{"compound": "La5Au4Ga", "space_group": "P4/mmm", "method": "DFT-r2SCAN", "wavelength at the reflectance minimum [nm]": 690, "reflectivity at the dip wavelength [%]": 59}
{"compound": "Mn6GeSi", "space_group": "P4/mmm", "method": "DFT-r2SCAN", "wavelength at the reflectance minimum [nm]": 420, "reflectivity at the dip wavelength [%]": 48}
{"compound": "Sr2MgZn3Al4", "space_group": "P-4m2", "method": "DFT-r2SCAN", "wavelength at the reflectance minimum [nm]": 520, "reflectivity at the dip wavelength [%]": 53}
{"compound": "Ti8C4ON3", "space_group": "R-3m", "method": "DFT-r2SCAN", "wavelength at the reflectance minimum [nm]": 550, "reflectivity at the dip wavelength [%]": 29}
{"compound": "Ca2LaAg2Sn2", "space_group": "R-3m", "method": "DFT-r2SCAN", "wavelength at the reflectance minimum [nm]": 420, "reflectivity at the dip wavelength [%]": 38}
{"compound": "MgCo8", "space_group": "I4/mmm", "method": "DFT-r2SCAN", "wavelength at the reflectance minimum [nm]": 420, "reflectivity at the dip wavelength [%]": 56}
{"compound": "Ru4Ga3Ge", "space_group": "Pmmm", "method": "DFT-r2SCAN", "wavelength at the reflectance minimum [nm]": 660, "reflectivity at the dip wavelength [%]": 26}
{"compound": "V4MnFe3", "space_group": "P4/mmm", "method": "DFT-r2SCAN", "wavelength at the reflectance minimum [nm]": 570, "reflectivity at the dip wavelength [%]": 47}
{"compound": "YMgCu2", "space_group": "Fm-3m", "method": "DFT-r2SCAN", "wavelength at the reflectance minimum [nm]": 460, "reflectivity at the dip wavelength [%]": 25}
{"compound": "La2MgRh4Sb3", "space_group": "P-4m2", "method": "DFT-r2SCAN", "wavelength at the reflectance minimum [nm]": 570, "reflectivity at the dip wavelength [%]": 46}
{"compound": "V2Fe3", "space_group": "I4/mmm", "method": "DFT-r2SCAN", "wavelength at the reflectance minimum [nm]": 540, "reflectivity at the dip wavelength [%]": 49}
{"compound": "Y2PtAl3", "space_group": "P63/mmc", "method": "DFT-r2SCAN", "wavelength at the reflectance minimum [nm]": 720, "reflectivity at the dip wavelength [%]": 43}
{"compound": "La2Ir2Al", "space_group": "C2/c", "method": "DFT-r2SCAN", "wavelength at the reflectance minimum [nm]": 540, "reflectivity at the dip wavelength [%]": 47}
{"compound": "UCoAl4", "space_group": "P-62m", "method": "DFT-r2SCAN", "wavelength at the reflectance minimum [nm]": 430, "reflectivity at the dip wavelength [%]": 52}
{"compound": "MoZn5", "space_group": "Cmmm", "method": "DFT-r2SCAN", "wavelength at the reflectance minimum [nm]": 460, "reflectivity at the dip wavelength [%]": 45}
{"compound": "Fe2Co3Ge", "space_group": "P-3m1", "method": "DFT-r2SCAN", "wavelength at the reflectance minimum [nm]": 410, "reflectivity at the dip wavelength [%]": 51}